Computed values

Q: What does r2SCAN give for the Ti-Fe-Rh compound Ti$_2$FeRh [P4/mmm, tetragonal]?
A: The real permittivity ε′ at 633 nm is 1.7 and the imaginary permittivity ε″ at 633 nm is 21.

Task: estimate the r2SCAN result for Ca3Mg4Au4 [Immm].
Answer: real permittivity ε′ at 633 nm -15 and imaginary permittivity ε″ at 633 nm 10